{"compound": "barium lanthanum silver sulfide Ba2LaAg5S6", "space_group": "C2/m", "method": "r2SCAN+SOC", "undoped conductivity over relaxation time (900 K) [×10¹⁸ per Ω m s]": 0.00016}
{"compound": "La6IrP2Se3", "space_group": "C2/m", "method": "r2SCAN+rVV10", "elastic constant (C46) [GPa]": -6.3}
{"compound": "KRhH2Cl8", "space_group": "P-1", "method": "r2SCAN+rVV10", "energy above hull [meV/atom]": 75, "cohesive energy [eV/atom]": 2.71, "density [g/cm³]": 2.73}
{"compound": "CdZnTe2", "space_group": "R3m", "system": "Li on Cd's site, in the growth that favours it most", "method": "r2SCAN+rVV10 with HSE06 band edges", "formation energy with Fermi level at valence band top (charge 0) [eV]": 0.77, "formation energy with Fermi level at valence band top (charge -1) [eV]": 0.84}
{"compound": "β-ZrNI", "system": "holes", "method": "HSE06+SOC", "highest power factor over relaxation time (300 K) [×10¹⁰ W/(m K² s)]": 4.1, "highest power factor over relaxation time (600 K) [×10¹⁰ W/(m K² s)]": 11, "highest power factor over relaxation time (900 K) [×10¹⁰ W/(m K² s)]": 19}
{"compound": "Mo-Ir compound MoIr3", "space_group": "P63/mmc", "method": "r²SCAN", "plasma energy [eV]": 5.6, "root mean square Fermi speed [×10⁶ m/s]": 0.55, "states of both spins at Fermi level [per eV per atom]": 0.57, "electron phonon coupling lambda": 0.40, "transport electron phonon coupling": 0.41, "phonon energy below which half of the transport coupling lies [meV]": 19}
{"compound": "magnesium thorium neptunium oxide MgThNpO6", "space_group": "P-31c", "method": "r2SCAN+U", "computed band gap [eV]": 2.75}
{"compound": "Ga2SbP", "space_group": "I-42d", "method": "r2SCAN+rVV10", "shear modulus [GPa]": 45, "Young's modulus [GPa]": 112}
{"compound": "Ti2CoIr2CuGa2", "space_group": "P-4m2", "method": "r²SCAN", "energy of formation [eV/atom]": -0.64}
{"compound": "Ta-Nb-W compound Ta5NbW4", "space_group": "P4/mmm", "method": "r²SCAN", "mean Bader charge (Ta) [e]": 0.55, "mean Bader charge (Nb) [e]": 0.12, "mean Bader charge (W) [e]": -0.72}
{"compound": "lanthanum indium telluride La3InTe6", "space_group": "Cmc21", "method": "r2SCAN+rVV10", "hole mass (along a) [m_e]": 0.23, "hole mass (along c) [m_e]": 1.1, "hole mass (along b) [m_e]": 7.6}
{"compound": "MgBiSbF12", "space_group": "P1", "system": "+1.5% biaxial strain in the (001) plane", "method": "HSE06+D3(BJ)", "computed band gap [eV]": 5.26}
{"compound": "Mg2Sn2AsP3", "space_group": "C2", "system": "at 600 K", "method": "r2SCAN+rVV10", "median free path (heat carriers) [nm]": 99, "median speed (heat carriers) [km/s]": 2.6, "median lifetime (heat carriers) [ps]": 34}
{"compound": "cubic spinel CdIn2O4", "method": "r²SCAN", "bulk over shear modulus": 3.09, "longitudinal sound speed [km/s]": 5.52, "transverse sound speed [km/s]": 2.62, "mean sound speed [km/s]": 2.95, "Debye temperature [K]": 365, "minimum lattice thermal conductivity [W/(m K)]": 1.0}
{"compound": "Y-Ti-Pt-In compound YTi2Pt2In3", "space_group": "Amm2", "method": "r²SCAN", "interband ε2 (3 eV)": 17, "interband ε2 (5 eV)": 8.6}
{"compound": "Sr8Bi6PaSbO24", "space_group": "P-1", "method": "HSE", "net moment [μB/atom]": 0.00}
{"compound": "BeS(110)/Cu2O(110) heterostructure", "method": "r2SCAN+rVV10 with HSE06 band edges", "valence offset (film less substrate) [eV]": -1.68, "conduction offset (film less substrate) [eV]": 0.44}
{"compound": "strontium platinum phosphide SrPtP", "space_group": "P213", "method": "r²SCAN", "shear modulus [GPa]": 34.6, "Young's modulus [GPa]": 92.4, "Poisson ratio": 0.34, "density [g/cm³]": 7.96, "hydrostatic bulk modulus [GPa]": 94.6, "universal anisotropy index": 0.31}
{"compound": "Cs2NaInBr2Cl4", "space_group": "I4/mmm", "method": "r²SCAN", "energy of formation [eV/atom]": -1.90}
{"compound": "Sr2Sb2O7", "space_group": "Imma", "system": "holes", "method": "r2SCAN+SOC", "Seebeck coefficient at 600 K (doping 1e+18 per cm³) [μV/K]": 737, "Seebeck coefficient at 600 K (doping 1e+19 per cm³) [μV/K]": 538, "Seebeck coefficient at 600 K (doping 1e+20 per cm³) [μV/K]": 341, "Seebeck coefficient at 600 K (doping 1e+21 per cm³) [μV/K]": 150}
{"compound": "erbium ruthenium carbide Er10Ru10C19", "space_group": "Cm", "method": "r²SCAN", "unscreened plasma energy of free electrons [eV]": 1.81, "least unscreened plasma energy over polarisations [eV]": 0.51, "lowest plasmon [eV]": 17.56, "sunlight absorbed by an opaque piece [%]": 55, "daylight through a 10 nm film [%]": 30, "width of hyperbolic range [eV]": 0.00}
{"compound": "ottemannite Sn2S3", "space_group": "Pnma", "system": "chlorine substitutional on sulfur, site 4c at 0.28 0.25 0.71, in the growth that favours it most", "method": "r2SCAN+rVV10 with HSE06 band edges", "remark": "further charges may be stable", "formation energy with Fermi level at valence band top (charge +1) [eV]": -0.17, "formation energy with Fermi level at valence band top (charge 0) [eV]": 0.82, "formation energy with Fermi level at valence band top (charge -1) [eV]": 1.75}
{"compound": "SrCoCmO4", "space_group": "I4mm", "method": "r2SCAN+U", "mean electron mass [m_e]": 0.81}
{"compound": "rubidium barium iodide Rb6BaI8", "space_group": "Fm-3m", "method": "r2SCAN+rVV10", "field gradient Vzz (Rb) [×10²¹ V/m²]": 0.60, "field gradient's asymmetry (Rb)": 0.67, "quadrupole coupling size (Rb) [MHz]": 1.93, "highest NQR line (Rb) [MHz]": 1.03, "field gradient Vzz (Ba) [×10²¹ V/m²]": 0.00}